First-principles data

- Sn2SSe (Amm2, no. 38): rev-vdW-DF2 unit cell volume 203.9 Å³, number of formula units Z 2
- IrAgRu10Mo2W2 (Imm2, no. 44): r2SCAN+D3(BJ)-ATM volume of the conventional unit cell 451.7 Å³, number of atoms in the cell 32
- NbTaZnO6 (P21212, no. 18): r2SCAN cell volume V 409.3 Å³, number of formula units Z 4
- Zn2Mg4S4TeSe (Cm, no. 8): LDA unit-cell volume (24 atoms) 555.6 Å³, volume per atom 23.15 Å³
- TiLa3O6 (P-62m, no. 189): WC cell volume V 201.4 Å³, number of formula units Z 1
- Al2Ga5InN8 (I-4m2, no. 119): r2SCAN+rVV10 cell volume (32 atoms) 369.6 Å³, volume per atom 11.55 Å³
- TiGaO3I (R-3, no. 148): r2SCAN unit cell volume (hexagonal axes, Z = 6) 771.1 Å³
- NbTaCr2F12 (I4/mmm, no. 139): r2SCAN volume of the conventional unit cell 513.6 Å³, number of atoms in the cell 32, volume per atom 16.05 Å³